Simulation summary

r2SCAN with HSE06 band edges gives a missing Ir atom (v_Ir) in Ba₃IrC₃N₃ in P6₃/m (growth conditions most conducive to defect formation) a defect formation energy at the valence band maximum (q = +1) of 2.19 eV.
HSE06 gives Mg on Hf's site next to Y on Zr's site in HfZrO4 in Pc (an ordered alloy) (remark: the host may rearrange around Mg_Hf–Y_Zr(+1); the host may rearrange around Mg_Hf(+1); a lower state of Mg_Hf(+1) may be missing) an association energy ((Mg_Hf–Y_Zr)⁺ formed from Mg_Hf⁺ + Y_Zr⁰, energy released on pairing) of 0.78 eV.
OFR2 predicts that Hf₂YN₃ in I4/mmm has a DOS within ~0.2 eV of EF of 0.234 states/eV per atom.
PBEsol gives Pd₁₁Zr₉ in I4/m (pressurized to 4 GPa) a mean atomic volume of 17.5 Å^3/atom.
r²SCAN predicts that GaPdLu in Pnma has a single-crystal elastic constant C11 of 135 GPa, a single-crystal elastic constant C12 of 75.8 GPa, a single-crystal elastic constant C13 of 91.9 GPa, a single-crystal elastic constant C22 of 193 GPa, a single-crystal elastic constant C23 of 97.6 GPa and a single-crystal elastic constant C33 of 170 GPa.
rev-vdW-DF2 predicts that a neutral missing Ge atom (v_Ge) (5-fold site) in ordered SrAg₂Sn₀.₅Ge₁.₅ in P-4m2 (30-atom simulation cell) has a DOS within ~0.4 eV of EF of 0.439 states/eV per atom.
r2SCAN+U predicts that W₂AlMnO₈ in Pc has a shear modulus G of 84.3 GPa, an E of 220 GPa, a ν of 0.30, a ρ of 7.47 g/cm³, a hydrostatic bulk modulus of 185 GPa and a universal anisotropy index (5G_V/GR + KV/KR − 6) of 0.21.
r²SCAN predicts that Al₆IrFe₅ in Cmmm has a DOS at the Fermi level of 0.28 per eV per atom.
r2SCAN with HSE06 band edges gives Li incorporated on the Ca sublattice (Li_Ca) in NaCaSiO₄H in P2₁ (growth conditions most conducive to defect formation) (remark: further charges may be stable) a formation energy ΔEf with the Fermi level at the center of the bandgap of 0.49 eV.
LDA predicts that Al₃PtCu in P2/m (superlattice, 1/1 stacking) (remark: doubtful: it includes the strain energy of another functional's geometry) has a formation enthalpy of -0.62 eV per atom.
r²SCAN gives Sn₅In₆Mg in Cmmm a formation enthalpy of 0.08 eV per atom.
r²SCAN predicts that GaY₄AsS₂ in P2/m has an Y 4d electron count per atom (filled states) of 2.0, a Ga 4s electron count per atom (filled states) of 1.2, a barycentre of the filled part of the Ga 4s band referenced to the Fermi energy of -5.97 eV, a Ga 4p electron count per atom (filled states) of 2.4, a barycentre of the filled part of the Ga 4p band referenced to the Fermi energy of -1.08 eV and an As 4s electron count per atom (filled states) of 1.5.
r2SCAN+U predicts that MoGa₂MnO₈ in Cmmm (remark: has imaginary modes) has a frequency of the most unstable phonon mode of -100 cm^-1 and a highest lattice vibrational frequency of 845 cm^-1.
r2SCAN with HSE06 band edges gives a missing Ba atom (v_Ba) in benitoite-type BaSi₄O₉ (remark: further charges may be stable) an ε(-/2-) − Ev of 1.92 eV and an Ec − ε(-/2-) of 4.27 eV.
r²SCAN predicts that RuAsP in Pmn2₁ has a pressure derivative of the band gap of 3.7 meV/GPa, a theoretical bandgap volume deformation potential αV of -0.66 eV, a theoretical direct-gap volume deformation potential aV of -1.34 eV and a hydrostatic bulk modulus of 177 GPa.
r²SCAN predicts that ordered ZnSnAs₀.₅P₁.₅ in C2 (at a temperature of 600 K) has a median mean free path (MFP) of heat-conducting phonons of 210 nm, a median speed of heat-carrying phonons of 2.8 km s⁻¹ and a thermal-conductivity-weighted median phonon lifetime of 71 ps.